First-principles data

SevenNet-0 (machine-learned potential) gives Cu2HfS4Zn in P-42m a c44 of 25.39 GPa, a Voigt-Reuss-Hill Poisson ratio ν_VRH of 0.375, a longitudinal sound speed in the polycrystalline material of 4.337 km s⁻¹, a polycrystalline transverse sound velocity of 1.940 km s⁻¹ and an elastic Debye temperature θD of 239.3 K.
r²SCAN+U predicts that BiCaCr2O6 in Pmn21 has an O 2p PDOS per atom integrated over occupied states of 5.0 and an oxygen 2p band centre (filled states only, Fermi level at zero) of -3.30 eV.
r²SCAN gives NaCaPt2P2 in Pmc21 a Pt 5d PDOS per atom integrated over occupied states of 9.0, a platinum 5d band centre (filled states only, Fermi level at zero) of -3.62 eV, a P 3p PDOS per atom integrated over occupied states of 4.0 and a phosphorus 3p band centre (filled states only, Fermi level at zero) of -3.40 eV.
Experimentally, FeS (phase not stated) has a bulk modulus of 73 GPa. r²SCAN+rVV10 predicts that FeS in Cmc21 has an incompressibility of 95 GPa.